Task: estimate the DFT-r2SCAN result for the (1 0 1) surface plane of tetragonal TaNi3 (outermost layer half a layer of Ni, subsurface Ni and Ta).
Answer: average surface stress (f_xx + f_yy)/2 (positive in tension) 2.3 N/m

Q: What does DFT-r2SCAN give for the (0 0 1) surface plane of TbIrSi [Pnma, orthorhombic] (outermost layer Tb, subsurface Si)?
A: The average surface stress (f_xx + f_yy)/2 (positive in tension) is 2.7 N/m.

Task: estimate the DFT-r2SCAN result for the (1 0 1) surface plane of Mg2Ir2Ge [Immm, orthorhombic] (outermost layer half a layer of Ge, subsurface Mg).
Answer: average surface stress (f_xx + f_yy)/2 (positive in tension) 1.4 N/m